DFT results

MnGeAs2 (I-42d) by r2SCAN => formation enthalpy -0.2 eV/atom
C2H4AgN5O5 (Cc, No. 9) by r2SCAN+rVV10 (remark: without LO-TO splitting) => ω_max(Γ) 3455 cm⁻¹